{"formula": "ceria (CeO2)", "sg": "Fm-3m, no. 225", "xc": "vdW-DF2", "volume of the unit cell (12 atoms) [Å³]": 174.5, "volume per atom [Å³]": 14.54}
{"formula": "In2Ga2P3Sb", "sg": "Amm2, no. 38", "xc": "r²SCAN+SOC", "volume of the unit cell [Å³]": 400.1, "number of atoms in the cell": 16}
{"formula": "SrCa2MoO6", "sg": "P21/c, no. 14", "xc": "r2SCAN", "volume of the unit cell (Z = 2) [Å³]": 272.4, "volume per atom [Å³]": 13.62}
{"formula": "Ba2Sr2Hf3ZrO12", "sg": "P4mm", "xc": "PBEsol", "volume of the unit cell [Å³]": 282.6, "number of formula units Z": 1, "volume per atom [Å³]": 14.13}
{"formula": "Ca3CuAg", "sg": "Pmc21, no. 26", "xc": "r²SCAN+rVV10", "volume of the unit cell [Å³]": 270.5, "number of formula units Z": 2}
{"formula": "Cd3Hg2SeTe4", "sg": "I-4m2, no. 119", "xc": "r²SCAN+rVV10", "volume of the unit cell (20 atoms) [Å³]": 669.4}
{"formula": "Hf2GaSb3", "sg": "P-4m2, no. 115", "xc": "r²SCAN+rVV10", "volume of the unit cell [Å³]": 131.1, "number of formula units Z": 1, "volume per atom [Å³]": 21.85}
{"formula": "La4Ir3Pd", "sg": "Pmm2", "xc": "r2SCAN", "volume of the unit cell [Å³]": 194.1, "number of formula units Z": 1, "volume per atom [Å³]": 24.26}
{"formula": "Y2Co", "sg": "I4/mcm, no. 140", "xc": "r2SCAN", "volume of the unit cell (12 atoms) [Å³]": 291.4}
{"formula": "CsBaCO3F", "sg": "P-6m2, no. 187", "xc": "SevenNet-l3i5 (machine-learned potential)", "volume of the unit cell (7 atoms) [Å³]": 144.6}
{"formula": "AuSn4", "sg": "I41/a, no. 88", "xc": "PBEsol", "volume of the unit cell (Z = 4) [Å³]": 504.8}
{"formula": "TiCoNiAl", "sg": "F-43m", "xc": "r2SCAN", "volume of the unit cell [Å³]": 200.8, "number of atoms in the cell": 16}
{"formula": "In5N2Sb3", "sg": "I-4m2", "xc": "LAK", "volume of the unit cell (20 atoms) [Å³]": 550.8, "volume per atom [Å³]": 27.54}
{"formula": "Cd2Si2Bi3Sb", "sg": "C2, no. 5", "xc": "r2SCAN", "volume of the unit cell [Å³]": 523.8, "number of formula units Z": 2}
{"formula": "In4Se3", "sg": "Pnnm", "xc": "RPBE", "volume of the unit cell [Å³]": 903.0, "number of formula units Z": 4}
{"formula": "NaYS2", "sg": "R-3m", "xc": "r2SCAN", "volume of the unit cell (hexagonal axes, Z = 3) [Å³]": 270.7}